Calculated properties

Task: estimate the r²SCAN+rVV10 result for Tl2BaBe2F8 (space group R-3m).
Answer: energy above the convex hull 6 meV per atom, cohesive energy 4.94 eV/atom, theoretical density 6.20 g/cm³ and formation energy per atom including spin-orbit coupling -3.230 eV/atom

Q: What does DFT (r2SCAN) give for tetragonal Na4SeO5 (space group I4, no. 79)?
A: The energy above the convex hull is 10 meV per atom, the cohesive energy is 3.58 eV/atom and the theoretical density is 3.43 g/cm³.

Q: What does r²SCAN+rVV10 give for monoclinic CsRbAgAs (space group P21/m, no. 11)?
A: The energy above the convex hull is 1 meV per atom, the cohesive energy is 2.44 eV/atom and the theoretical density is 4.93 g/cm³.

Task: estimate the r²SCAN+rVV10 result for tetragonal CsRb3Te2 (space group P-4m2, no. 115).
Answer: energy above the convex hull 28 meV per atom, cohesive energy 2.57 eV/atom, theoretical density 3.39 g/cm³ and formation energy per atom including spin-orbit coupling -1.191 eV/atom

Q: What does DFT (r2SCAN) give for triclinic KTiHF6 (space group P1, no. 1)?
A: The energy above the convex hull is 30 meV per atom, the cohesive energy is 4.60 eV/atom and the theoretical density is 2.58 g/cm³.

Task: estimate the r²SCAN+U result for monoclinic Mn2TiF8 (space group C2/m, no. 12).
Answer: energy above the convex hull 42 meV per atom and theoretical density 3.87 g/cm³

Q: What does r²SCAN+rVV10 give for Tl3BiPu2Te6 (space group C2/m)?
A: The energy above the convex hull is 6 meV per atom, the cohesive energy is 3.47 eV/atom, the theoretical density is 8.12 g/cm³ and the formation energy per atom including spin-orbit coupling is -0.735 eV/atom.

Q: What does r²SCAN+rVV10 give for monoclinic Cs4AgIBr2 (space group P2/m, no. 10)?
A: The energy above the convex hull is 97 meV per atom, the cohesive energy is 2.72 eV/atom, the theoretical density is 3.79 g/cm³ and the formation energy per atom including spin-orbit coupling is -1.379 eV/atom.